Simulation summary

The (0 1 0) surface plane of platinum boride Pt2B (space group Fddd) (slab thickness = 6.4 Å) was studied in r2SCAN+SOC (remark: doubtful), where its density of states within about 0.2 eV of the Fermi level equals 0.390 states/eV per atom.